DFT results

Q: What does EAM (force field) give for orthorhombic TaW$_7$ [Cmmm, orthorhombic]?
A: The volume of the unit cell (Z = 2) is 257.1 Å³ and the volume per atom is 16.07 Å³.